HSE06 with spin–orbit coupling run on In0.1875Al0.8125As/AlAs0.8125Sb0.1875 on In0.75Al0.25P(001) finished: electron barrier from the first layer into the second = -0.107 eV, hole barrier from the first layer into the second = -0.187 eV, computed first layer's gap = 1.918 eV, computed second layer's gap = 1.624 eV